First-principles data

According to r2SCAN+rVV10, amorphous Sb38S62 (remark: this method failed its lab check; its conductivities tend to be low) has a thermal diffusivity at 300 K of 0.156 mm²/s.